DFT results

At the PET-MAD-S 1.6+D3(BJ) (machine-learned potential) level, ordered Mg$_{0.25}$Cd$_{0.5}$Zn$_{0.25}$S [Pmm2, orthorhombic] shows a cell volume V of 182.1 Å³, a number of atoms in the cell of 8 and a volume per atom of 22.76 Å³.
At the PET-OMat-S (machine-learned potential) level, Sn4Ge4SeSTe6 [No. 6] shows a unit cell volume of 469.6 Å³ and a number of formula units Z of 1.